Calculated properties

1. YTmTl<sub>2</sub>Se<sub>4</sub> (space group P2/m): r2SCAN+rVV10 conduction-band effective mass at 2° from the normal to the (001) plane 0.81 m_e, electron effective mass at 2° from the a axis 0.96 m_e, electron effective mass along b 1.1 m_e
2. C2H4LiO5P (space group P21/c): r2SCAN+rVV10 electron effective mass at 8° from the a axis 3.5 m_e, electron effective mass along b 9.6 m_e, conduction-band effective mass at 8° from the normal to the (001) plane 27 m_e
3. Tl3Pm2HoSe6 (space group C2/m): r2SCAN+rVV10 effective mass of electrons along the crystallographic a axis 0.51 m_e, electron effective mass along b 0.59 m_e, out-of-plane (⊥ ab) electron effective mass m* 5.3 m_e
4. C<sub>12</sub>H<sub>11</sub>NO<sub>6</sub> (space group P-1): r2SCAN+rVV10 electron effective mass at 8° from the normal to the bc plane 5.0 m_e, conduction-band effective mass at 9° from [011] 22 m_e, conduction-band effective mass at 23° from [01−1] 24 m_e
5. URb<sub>2</sub>I<sub>2</sub>Br<sub>4</sub> (space group C2/m): r2SCAN+U conduction-band effective mass at 3° from [10−1] 4.7 m_e, electron effective mass along b 11 m_e, conduction-band effective mass at 22° from the normal to the (001) plane 13 m_e
6. paraelectric lithium tantalate: r2SCAN effective mass of conduction electrons within the a–b plane 0.80 m_e, electron effective mass along the c axis 0.52 m_e
7. AgYSrTe<sub>3</sub> (space group P2<sub>1</sub>/m): r2SCAN+rVV10 electron effective mass along b 0.28 m_e, electron effective mass at 3° from the a axis 0.31 m_e, conduction-band effective mass at 3° from the normal to the (001) plane 3.8 m_e
8. Mg<sub>2</sub>Fr<sub>2</sub>Po<sub>3</sub> (space group C2/m): r2SCAN+rVV10 conduction-band effective mass at 7° from the normal to the (001) plane 0.18 m_e, effective mass of electrons in the plane perpendicular to that direction 0.16 m_e
9. LiPrC<sub>2</sub>O<sub>6</sub> (space group C2/c): r2SCAN conduction-band effective mass at 11° from the normal to the (001) plane 1.2 m_e, electron effective mass along b 1.9 m_e, electron effective mass at 11° from the a axis 4.0 m_e
10. PtAcCsO<sub>3</sub> (space group C2/m): r2SCAN electron effective mass along b 0.14 m_e, electron effective mass at 2° from the a axis 2.6 m_e
11. Mg<sub>5</sub>Al(OH)<sub>13</sub>·4H<sub>2</sub>O (space group P1): r2SCAN+rVV10 effective mass of electrons along the crystallographic a axis 0.71 m_e, electron effective mass at 2° from the normal to the ac plane 0.85 m_e, out-of-plane (⊥ ab) electron effective mass m* 3.5 m_e
12. ZnAg<sub>2</sub>Ba<sub>2</sub>O<sub>2</sub>Se<sub>2</sub> (space group Cmce): r2SCAN electron effective mass along the c axis 0.29 m_e, electron effective mass along b 0.29 m_e, effective mass of electrons along the crystallographic a axis 0.31 m_e
13. InHgSeBr (space group P3m1): r2SCAN+rVV10 effective mass of conduction electrons within the a–b plane 0.19 m_e, electron effective mass along the c axis 0.16 m_e
14. PdTl<sub>2</sub>ICl<sub>3</sub> (space group Amm2): r2SCAN+rVV10 electron effective mass along the c axis 0.44 m_e, electron effective mass along b 0.60 m_e, effective mass of electrons along the crystallographic a axis 3.8 m_e
15. SbTeCl (space group P6<sub>3</sub>mc): r2SCAN+rVV10 effective mass of conduction electrons within the a–b plane 0.15 m_e, electron effective mass along the c axis 0.68 m_e
16. Ac<sub>2</sub>AgRbF<sub>8</sub> (space group Pmmm): r2SCAN electron effective mass along b 0.60 m_e, effective mass of electrons along the crystallographic a axis 0.61 m_e, electron effective mass along the c axis 0.78 m_e